NaInSe2 [R-3m], (11-20) surface, 7.9 Å film
functional: PBE0@PBE
calculated energy gap: 3.31 eV